First-principles data

- Ba2ClCsS4Sn (I4/mcm): r2SCAN+rVV10 ΔE_hull 0.0 meV atom⁻¹, cohesive energy E_c 4.34 eV per atom, D_calc 4.25 g/cm3, heat of formation with spin-orbit effects included -1.863 eV per atom [measured: Ba2ClCsS4Sn (α, monoclinic): density = 4.182 g/cm³ (calculated from X-ray cell)]
- Gd3Cu2CmO8 (P4mm): r2SCAN+U ΔE_hull 7 meV atom⁻¹, D_calc 8.94 g/cm3, total moment μ_tot 0.00 μB per formula unit, heat of formation with spin-orbit effects included -2.905 eV per atom
- C18H10F8 (P-1): r2SCAN+rVV10 ΔE_hull 262 meV atom⁻¹, cohesive energy E_c 5.20 eV per atom, D_calc 1.73 g/cm3
- H3LiSe2 (C2/m): r2SCAN+rVV10 ΔE_hull 39 meV atom⁻¹, cohesive energy E_c 2.67 eV per atom, D_calc 2.43 g/cm3
- Au2I4Mn (I-42m): r2SCAN+U+rVV10 ΔE_hull 138 meV atom⁻¹, D_calc 6.55 g/cm3, heat of formation with spin-orbit effects included -0.213 eV per atom
- CrIn3S6 (R3): r2SCAN ΔE_hull 40 meV atom⁻¹, cohesive energy E_c 3.64 eV per atom, D_calc 4.68 g/cm3
- Na4Ra3Sb4 (Immm): r2SCAN+rVV10 ΔE_hull 0.0 meV atom⁻¹, cohesive energy E_c 2.79 eV per atom, D_calc 5.55 g/cm3, heat of formation with spin-orbit effects included -0.911 eV per atom
- GeO2 (Pbcn): r2SCAN ΔE_hull 19 meV atom⁻¹, cohesive energy E_c 4.99 eV per atom, D_calc 6.27 g/cm3 [measured: GeO2 (tetragonal, P42/mnm): cohesive energy = 4.9919 eV per atom (0 K), density = 6.239 g/cm³ (298 K)]
- B2NbO6Sr (P-1): r2SCAN ΔE_hull 71 meV atom⁻¹, cohesive energy E_c 6.60 eV per atom, D_calc 4.14 g/cm3
- Cu2Li2O6Te (C2/m): r2SCAN+U ΔE_hull 0.0 meV atom⁻¹, D_calc 5.16 g/cm3, heat of formation with spin-orbit effects included -1.414 eV per atom
- BaF6S (C2): r2SCAN ΔE_hull 119 meV atom⁻¹, cohesive energy E_c 3.85 eV per atom, D_calc 3.90 g/cm3
- alpha-Ge3N4: r2SCAN ΔE_hull 0.0 meV atom⁻¹, cohesive energy E_c 4.56 eV per atom, D_calc 5.24 g/cm3 [measured: density = 5.25 g/cm³ (α)]
- Cr2NiO4 (Ima2): r2SCAN+U ΔE_hull 22 meV atom⁻¹, D_calc 5.21 g/cm3 [measured: Cr2NiO4 (spinel, Fd-3m): density = 5.27 g/cm³]
- Br6CuKRh (C2): r2SCAN+U+rVV10 ΔE_hull 59 meV atom⁻¹, D_calc 4.30 g/cm3
- CrCl3·6H2O (R-3c): r2SCAN+U+rVV10 ΔE_hull 0.0 meV atom⁻¹, D_calc 1.89 g/cm3 [measured: density = 1.79 g/cm³ ([Cr(H2O)6]Cl3 isomer)]
- Cd2Fr2STe2 (C2/m): r2SCAN+rVV10 ΔE_hull 11 meV atom⁻¹, D_calc 5.99 g/cm3, heat of formation with spin-orbit effects included -0.968 eV per atom